With DFT (PBEsol), we obtain for Ni₆PtGa in P4/mmm, no. 123 a cell volume V of 91.20 Å³, a number of atoms in the cell of 8 and a volume per atom of 11.40 Å³.